Computed values

Crystal & Symmetry & System & Functional & Remark & Result \\
\hline
Cs3Ge2I4Br3 & Immm & - & r²SCAN+rVV10 & - & average partial charge on cesium by Bader partitioning 0.84 e; average partial charge on germanium by Bader partitioning 0.87 e; average partial charge on iodine by Bader partitioning -0.59 e; average partial charge on bromine by Bader partitioning -0.63 e \\
rubidium cerium oxide (Rb$_5$CeO$_4$) & Cmmm, orthorhombic & - & r²SCAN+rVV10 & - & intensity reflection coefficient at 450 nm 9 %; intensity reflection coefficient at 550 nm 6 %; intensity reflection coefficient at 633 nm 4 %; intensity reflection coefficient at 650 nm 3 % \\
TlCdSeCl & P3m1 & - & r²SCAN+rVV10 & - & electron mass m* in the basal (ab) plane 0.20 mₑ; electron m* (∥ c) 0.46 mₑ \\
lead manganese iridium oxide (PbMnIrO$_6$) & P-31c, trigonal & - & r²SCAN & - & Néel point 293 K; mean-field estimate of the ordering temperature 488 K; Curie–Weiss temperature -530 K; spin-wave bandwidth 97 meV; max. magnon speed 32 km s⁻¹ \\
Cr-Rh-Ni compound CrRhNi$_2$ & F222, orthorhombic & - & MACE-MPA-0 (machine-learned potential) & - & average volume per atom 12.1 Å³/atom \\
Cu-Sn compound Cu$_3$Sn$_4$ & C2/m, monoclinic & - & r²SCAN & - & interband part of Im ε(ω) at a photon energy of 3 eV 11; interband part of Im ε(ω) at a photon energy of 5 eV 5.1 \\
C$_{16}$H$_{10}$Fe$_2$N$_2$O$_5$S & P-1, triclinic & - & r²SCAN+rVV10 & - & energy above the convex hull 289 meV per atom; E$_{coh}$ 5.33 eV atom⁻¹; mass density 1.84 g cm⁻³ \\
strontium palladium tin germanide (SrPdSnGe$_2$) & I4mm, tetragonal & - & r²SCAN & - & width of the hyperbolic region 0.00 eV; average interband ε₂ between 800 and 2500 nm 24 \\
barium silver sulfide (BaAg$_2$S$_2$) & P-3m1, trigonal & p-type carriers & r²SCAN + SOC & - & thermopower at 900 K for a doping level of 1e+18 cm⁻³ 772 μV K⁻¹; thermopower at 900 K for a doping level of 1e+19 cm⁻³ 576 μV K⁻¹; thermopower at 900 K for a doping level of 1e+20 cm⁻³ 380 μV K⁻¹; thermopower at 900 K for a doping level of 1e+21 cm⁻³ 200 μV K⁻¹ \\
KNa4Br5 & C2/m & - & r²SCAN+rVV10 & - & energy above the convex hull 14 meV per atom; E$_{coh}$ 3.11 eV atom⁻¹; mass density 3.21 g cm⁻³ \\
AlNO$_2$Zn$_2$ & Cmc2$_1$, orthorhombic & - & r²SCAN & - & high-frequency dielectric constant 4.13; phonon contribution to the static permittivity 4.76; refr. index 2.03; optical anisotropy Δn 0.019; sub-gap reflectivity R 0.116; electronic contribution to the polarizability 8.24 Å³ per formula unit \\
strontium lead selenide (Sr$_3$PbSe$_4$) & P4/mmm, tetragonal & -0.5% (001) biaxial strain & GGA-PBEsol & doubtful & orientationally averaged electronic relative permittivity ε$_r$,∞ 8.211; long-wavelength index of refraction (isotropic average) 2.865 \\